Computed values

revTPSS gives orthorhombic Ta4CN3 in #35 (remark: doubtful: it includes the strain energy of another functional's geometry) a ΔHf of -1.02 eV atom⁻¹.

Experimentally, CaF2 (fluorite, Fm-3m) has a formation enthalpy of -4.2134 eV/atom (298 K). MS-PBEl gives cotunnite-type CaF2 a ΔHf of -3.80 eV atom⁻¹.